DFT results

According to r²SCAN, Th₃Al₂ in P4/mbm (remark: the magnetic order is undecided) has a total spin moment per formula unit of 0.84 μB.
According to r2SCAN+rVV10, Mg2SeS in P3m1 has a magnetic moment of 0.00 μB per formula unit.
At the mBEEF level, TaMoIr₂Co₄ in Amm2 (remark: another spin order may be lower) shows a total spin moment per formula unit of 3.31 μB.
According to HSE06+D3, Cs₂LiBi in P6₃/mmc has a net magnetic moment of 0.00 μB/formula unit.